Q: What does r2SCAN+rVV10 shifted to the HSE06 gap give for AgCsHfSe3 (P2_1/m)?
A: The refractive index at long wavelengths is 2.58, the electronic permittivity is 6.66, the refractive index at 589 nm is 2.89, the birefringence at long wavelengths is 0.237, the birefringence at 589 nm is 0.437 and the onset of direct absorption at 1 per μm is 1.78 eV.

Task: estimate the r2SCAN+rVV10 shifted to the HSE06 gap result for Cl9Cs3In2 (R-3c).
Answer: refractive index at long wavelengths 1.75, electronic permittivity 3.06, refractive index at 589 nm 1.78, birefringence at long wavelengths 0.012, birefringence at 589 nm 0.013 and Abbe number 40